First-principles data

Sr₂IrPdN₂ (space group Pmmm, No. 47); MACE-MPA-0 (machine-learned potential); lowest optical-branch frequency at the BZ center (negative for an imaginary mode): 50.15 cm⁻¹
(010)-oriented Cs₂PdTe₂ surface (space group Immm, No. 71), 8.2 Å thick; DFT-LDA; theoretical E_g^dir: 1.209 eV
Mo3Cr (space group Immm), -1% biaxial strain in the (001) plane; r²SCAN; lowest optical-branch frequency at the BZ center (negative for an imaginary mode): 148.9 cm⁻¹
Rb₂CuCl₄ (space group Cmce, No. 64); r2SCAN+U+rVV10; theoretical smallest direct band-gap energy E_g,dir: 1.83 eV